formula; symmetry; system; method; remark; result
LaScC; Pmmn; -; r2SCAN+rVV10; -; energy of formation -0.4 eV/atom
hexagonal ordered Ge0.5Si0.5C; P-6m2, hexagonal; +1% [11-20] uniaxial strain, lateral dimensions fixed; rev-vdW-DF2; -; "energy relative to the unstrained cell 2.092 meV/atom; uniaxial stress, positive in tension 4.577 GPa"
tetragonal Tl3Hg2Cl7; I4/mmm, tetragonal; -; r2SCAN+rVV10; -; "energy above hull 59 meV/atom; cohesive energy 2.47 eV/atom; density 5.98 g/cm³; formation energy with spin-orbit coupling -0.943 eV/atom"
rhombohedral YBiMg2O6; R3, rhombohedral; -; r²SCAN; signs depend on the cell's orientation; "Pockels coefficient (r13) -4.64 pm/V; Pockels coefficient (r22) -2.61 pm/V; Pockels coefficient (r33) 2.35 pm/V; Pockels coefficient (r51) -1.16 pm/V; Pockels coefficient (r11) -0.78 pm/V; Pockels coefficient (r41) 0.52 pm/V"
monoclinic CuAuSe2S2; P2_1/m, monoclinic; -; r²SCAN; -; "elastic constant (C11) 35.9 GPa; elastic constant (C12) 29.4 GPa; elastic constant (C13) 31.2 GPa; elastic constant (C22) 100 GPa; elastic constant (C23) 24.4 GPa; elastic constant (C33) 152 GPa"
tetragonal YRhAu2; I4/mmm, tetragonal; -; mTASK; -; "density of states within about 0.2 eV of the Fermi level 0.258 states/eV per atom; mean Fermi velocity 5.641 10⁵ m/s"
PdPb2/indium phosphide (100) interface; -; -; r2SCAN with HSE06 band edges; this method failed its lab check; "electron barrier 0.47 eV; hole barrier 0.87 eV"
tetragonal CsTcF8; P4/nmm, tetragonal; -; r²SCAN; -; "field gradient Vzz (Cs) 7.40 ×10²¹ V/m²; field gradient's asymmetry (Cs) 0.00; quadrupole coupling size (Cs) 0.614 MHz; highest NQR line (Cs) 0.132 MHz; field gradient Vzz (Tc) 10.5 ×10²¹ V/m²; field gradient's asymmetry (Tc) 0.00"
monoclinic Ca2UP2O10; C2/m, monoclinic; -; HISS; -; calculated band gap 5.3 eV
orthorhombic Mg2Ag5Zn; Pbam, orthorhombic; -; r²SCAN; -; "interband ε2 (3 eV) 6.4; interband ε2 (5 eV) 3.0"
lead bromide (001)/arsenic telluride (001) stack; -; -; r2SCAN+rVV10; -; "work of separation 0.23 J/m²; shortest distance across 3.23 Å; interface dipole 0.05 eV"
D03 trimanganese silicide; -; Cr substitutional on Si, 1 in every 8 substituted; SOGGA; doubtful: it includes the strain energy of another functional's geometry; substitution energy 15.4 eV
rhombohedral MgHg4S4Se; R3m, rhombohedral; under biaxial strain of +1.6% in the (0001) plane, other dimensions fixed; CHGNet 0.3.0 (machine-learned potential); -; lowest optical phonon at the zone centre (negative if imaginary) 14.54 cm⁻¹
monoclinic NaCuPO4; P2_1/c, monoclinic; -; r²SCAN; -; "electron mass (at 7° from c) 5.2 m_e; electron mass (along b) 24 m_e; electron mass (at 7° from the normal to the bc plane) 44 m_e"
Mn12Fe17; I-43m; (110) surface; RPBE; -; adsorption energy of H by RPBE -0.594 eV
tetragonal Mn2OSe; I-42d, tetragonal; -; HSE06; not the ground state; calculated band gap 1.0 eV
monoclinic SrB2S4; P2_1/c, monoclinic; B vacancy, 4e Wyckoff site, (x, y, z) = (0.47, 0.58, 0.57); r2SCAN with HSE06 band edges; further charges may be stable; "unpaired electrons (charge +1) 0.00; unpaired electrons (charge -1) 0.00; unpaired electrons (charge -2) 1; unpaired electrons (charge -3) 0.00"
hexagonal MoNi7; P-6m2, hexagonal; -; optB86b-vdW; -; calculated band gap 0.0 eV
tetragonal MnGa; I4_1/amd, tetragonal; -; r²SCAN; -; "plasma frequency 4.96 eV; rms Fermi velocity 6.70 ×10⁵ m/s; resistivity times mean free path 16.2 ×10⁻¹⁶ Ω m²; lowest plasma frequency 3.43 eV; highest plasma frequency 5.57 eV; resistivity times mean free path along best axis 13.7 ×10⁻¹⁶ Ω m²"
TiCr3Ge2C2; P3m1; -; r²SCAN; metallic, and in good metals electrons carry most of the heat; "bulk over shear modulus 1.12; longitudinal sound speed 6.01 km/s; transverse sound speed 3.84 km/s; mean sound speed 4.22 km/s; Debye temperature 544 K; minimum lattice thermal conductivity 1.4 W/(m K)"
U(BH4)4; Cmcm; -; r2SCAN+rVV10; -; "mean Bader charge (U) 2.28 e; mean Bader charge (B) 1.79 e; mean Bader charge (H) -0.59 e"
orthorhombic Cs2BaInBr5; Cmc2_1, orthorhombic; -; r2SCAN+rVV10; -; "electrons per atom (filled shells, In 5p) 0.9; electrons per atom (filled shells, Br 4p) 5.7; band centre from the valence band top (filled shells, Br 4p) -2.49 eV"
ruthenium(0001)/antimony(0001) stack; -; -; r2SCAN+rVV10; -; "work of separation 1.90 J/m²; shortest distance across 2.55 Å; contact potential 0.980 eV"
FeTa2S6; C2/m; neutral S vacancy (site 2 of 3), 27-atom cell, from the pure elements; rVV10; -; defect formation energy 2.0 eV